When Hf6CN (space group P-31c, no. 163) is calculated with r²SCAN, the shear modulus is 75.5 GPa, the Young's modulus is 195 GPa, the Poisson ratio is 0.29, the density is 12.8 g/cm³, the hydrostatic bulk modulus is 154 GPa and the universal anisotropy index is 0.31.
When Cs2Li2PtO4 (space group C2/m, no. 12) is calculated with r²SCAN, the density is 6.811 g/cm³, the mean distance to the nearest neighbour is 2.150 Å, the lattice constant a is 12.74 Å, the lattice constant b is 3.383 Å, the lattice constant c is 6.396 Å and the β of the conventional cell is 107.6 °.
When amorphous Al0.8La0.2Ox is calculated with r2SCAN+rVV10 (remark: a learned potential made the glass; this method failed its lab check; its conductivities tend to be low), the Allen-Feldman thermal conductivity at 300 K is 1.03 W/(m K) and the thermal diffusivity at 300 K is 0.452 mm²/s.
We ran r²SCAN on a gallium–oxygen divacancy (Vac_Ga–Vac_O) in monoclinic gallium oxide (remark: a lower state of v_Ga–v_O(+2) may be missing; v_Ga–v_O can rearrange into a lower defect) and found that its metastable transition level above valence band (+2/+1) is 0.17 eV.
We ran r²SCAN on C21H15N3O (space group P-1, no. 2) and found that its r2SCAN gap without the coupling is 2.34 eV.
We ran r2SCAN+U on TlFeOsO6 (space group P312, no. 149) and found that its sizes of spin moments (with spin-orbit coupling, Fe) is 3.93 μB, its sizes of spin moments (with spin-orbit coupling, Os) is 0.65 μB and its net spin moment (with spin-orbit coupling) is 3.40 μB per formula unit.
When YIrP2 (space group I-4m2, no. 119) is calculated with GGA-PBEsol, the elastic constant C13 is 120.1 GPa, the elastic constant C33 is 266.6 GPa, the elastic constant C44 is 93.20 GPa, the Poisson's ratio (Hill average) is 0.300, the longitudinal speed of sound in a polycrystal is 5.418 km/s and the transverse speed of sound in a polycrystal is 2.894 km/s.
When holes in Al2Se3 (space group Cc) is calculated with r2SCAN + spin-orbit coupling, the Seebeck coefficient at 900 K (doping 1e+18 per cm³) is 739 μV/K, the Seebeck coefficient at 900 K (doping 1e+19 per cm³) is 541 μV/K, the Seebeck coefficient at 900 K (doping 1e+20 per cm³) is 343 μV/K and the Seebeck coefficient at 900 K (doping 1e+21 per cm³) is 148 μV/K.
We ran r²SCAN on Ta2MoMn (space group Pmma) and found that its plasma frequency is 5.71 eV, its rms Fermi velocity is 5.55 ×10⁵ m/s, its resistivity times mean free path is 9.28 ×10⁻¹⁶ Ω m², its lowest plasma frequency is 4.79 eV, its highest plasma frequency is 6.32 eV and its resistivity times mean free path along best axis is 7.89 ×10⁻¹⁶ Ω m².
In experiments on HfSe2 (CdI2 type, P-3m1), the electronic permittivity is 8.05 (in the basal plane, 298 K, infrared reflectance). In experiments on HfSe2 (P-3m1), the refractive index is 2.84 (at 589 nm, only one index listed). We ran HSE on hafnium diselenide (HfSe2) (space group R-3m, no. 166) and found that its electronic permittivity is 8.29, its refractive index is 2.88, its birefringence is 0.919, its reflectance below the gap is 0.235 and its electronic polarisability is 13.1 Å³ per formula unit.
When LaPtIn (11-20) (space group P-62m, no. 189) is calculated with r²SCAN, the surface energy is 1.07 J/m2.
When Rb2PaF7 (space group C2/c, no. 15) is calculated with r²SCAN, the elastic constant (C46) is -0.2 GPa.
We ran r²SCAN on RbAuH2 (space group I4/mcm, no. 140) and found that its energy above hull is 0.0 meV/atom, its cohesive energy is 2.52 eV/atom, its density is 6.05 g/cm³ and its formation energy with spin-orbit coupling is -0.307 eV/atom.
We ran r2SCAN + spin-orbit coupling on Ca3Al2Si2 (space group Immm, no. 71) (remark: The undoped crystal's own electrons and holes change the coefficient by 10 μV/K or more up to 10²¹ per cm³ at 300 K, up to 10²¹ at 600 K and up to 10²¹ at 900 K, and the second set's often at heavier doping and lower temperature too. Those values, of which some even have their sign reversed, hang on the overlap, and on giving electrons and holes the same relaxation time. r2SCAN can close a real gap. HSE06 gives these bands no gap) and found that its undoped Seebeck coefficient (c, 300 K) is -4 μV/K, its undoped Seebeck coefficient (c, 600 K) is -13 μV/K and its undoped Seebeck coefficient (c, 900 K) is -27 μV/K.
We ran HSE on Cl on O's site in SrNb2O4 (space group Pbcm) (site 4d at 0.49 0.65 0.25) (remark: further charges may be stable) and found that its transition level above valence band (+1/0) is 0.77 eV, its transition level below conduction band (+1/0) is 1.13 eV, its transition level above valence band (0/-1) is 0.90 eV and its transition level below conduction band (0/-1) is 0.99 eV.
When ZnAg (space group Fd-3m, no. 227) is calculated with r2SCAN+SOC, the density of states within about 0.2 eV of the Fermi level is 0.263 states/eV per atom.
When Ba2IrNiO6 (space group Fm-3m, no. 225) is calculated with r2SCAN+rVV10, the volume is 12.8 Å³/atom.
When Co7Pt (space group Fm-3m, no. 225) is calculated with GGA-PBEsol, the magnetic moment is 1.49 μB/atom.
We ran r²SCAN on Pd15Cu4Ag (space group P4/mmm) and found that its formation energy is -0.05 eV/atom.
When epsilon-FeSi (space group P213) is calculated with GGA-PBEsol, the volume is 10.7 Å³/atom.
We ran r²SCAN on Ti4CN3 (space group I4/mmm, no. 139) and found that its density is 5.29 g/cm³, its energy above competing phases is -3 meV/atom, its cohesive energy is 6.82 eV/atom and its states at Fermi level is 0.31 per eV per atom.
When BaAg2SnS4 (space group I222, no. 23) is calculated with r²SCAN, the formation energy is -0.93 eV/atom.
When the (010) surface of Na2Al2Si3O10·2H2O (space group Fdd2) (ending in H over AlO) is calculated with r²SCAN, the surface energy is 0.79 J/m2.
We ran CCSD(T) embedded in RPA+ on diffusion of interstitial boron in carbon (C) (diamond-cubic, 1+ charge state) (remark: In earlier runs, with the minimum in another orientation, r2SCAN's value in the smaller cell differed from the larger cell's by 0.24 eV) and found that its migration barrier (in all three dimensions) is 0.58 eV.